Within isotropic Eliashberg theory in PBEsol, RaSr4 (space group I4/m) is found to have a superconducting critical temperature Tc from the isotropic Eliashberg equations of 0.0 K.
Within isotropic Eliashberg theory in PBEsol, tetragonal Zr2NbCuZn2 (space group #123) is found to have a superconducting critical temperature Tc from the isotropic Eliashberg equations of 2.5 K.
Within isotropic Eliashberg theory in r²SCAN, cubic ordered Nb6Sn0.5Ge0.5Sb (space group #202) is found to have a superconducting critical temperature Tc from the isotropic Eliashberg equations of 19.6 K.
cubic TiTaRu2 (space group #225) was studied in isotropic Eliashberg theory in PBEsol, where its superconducting critical temperature Tc from the isotropic Eliashberg equations equals 7.6 K.